{"compound": "rhombohedral germanium carbide (GeC)", "space_group": "R3m", "method": "MS-PBEl", "volume of the conventional unit cell (hexagonal axes, 54 atoms) [Å³]": 644.0}